Computed values

Al$_{2}$PSb (P$\bar{4}$m2) / PET-MAD-S 1.6 (machine-learned potential) / volume of the unit cell: 98.88 Å³ / number of formula units Z: 1
L-antimony(III) oxyfluoride (Pnma) / r²SCAN+rVV10 / volume of the unit cell (Z = 4): 197.8 Å³
cubic cesium cadmium bromide / r2SCAN / volume of the unit cell: 170.5 Å³ / number of formula units Z: 1
Mn$_{2}$OS (Pmc2$_{1}$) / PBE / volume of the unit cell (Z = 2): 127.0 Å³ / volume per atom: 15.87 Å³
Cu$_{4}$Si$_{3}$ (R$\bar{3}$m) / r2SCAN / volume of the unit cell (hexagonal axes): 585.9 Å³ / number of formula units Z: 6 / volume per atom: 13.95 Å³
CdSr$_{2}$RhO$_{5}$ (Immm) / LDA / volume of the unit cell: 244.5 Å³ / number of formula units Z: 2 / volume per atom: 13.59 Å³
BaMg$_{2}$Ge$_{2}$ (I4/mmm) / LDA / volume of the unit cell (10 atoms): 234.5 Å³ / volume per atom: 23.45 Å³
MgCu$_{2}$Ga (Fm$\bar{3}$m) / r2SCAN / volume of the unit cell: 219.7 Å³ / number of atoms in the cell: 16
SrNiAgGe (P4/nmm) / PET-OMat-S (machine-learned potential) / volume of the unit cell (Z = 2): 178.6 Å³
BaIn$_{2}$ZrSe$_{6}$ (P$\bar{1}$) / r2SCAN / volume of the unit cell: 1238 Å³ / number of formula units Z: 4 / volume per atom: 30.95 Å³
paracostibite (cobalt antimony sulfide) / PET-MAD-S 1.6 (machine-learned potential) / volume of the unit cell (Z = 8): 403.3 Å³ / volume per atom: 16.80 Å³
chalcopyrite copper indium sulfide / HSE06 / volume of the unit cell: 344.5 Å³ / number of formula units Z: 4
MnNb$_{2}$O$_{6}$ (manganese niobate) (P2$_{1}$/c) / r2SCAN / volume of the unit cell: 421.6 Å³ / number of atoms in the cell: 36
In4Al3As2Sb5 (R3m) / PET-OMat-S (machine-learned potential) / volume of the unit cell (hexagonal axes, Z = 3): 1334 Å³ / volume per atom: 31.75 Å³
Na$_{7}$LiGe$_{2}$O$_{8}$ (P1) / r2SCAN / volume of the unit cell: 231.1 Å³ / number of formula units Z: 1
La$_{2}$Ga$_{2}$TeSe$_{3}$ (Pm) / r2SCAN / volume of the unit cell: 208.6 Å³ / number of formula units Z: 1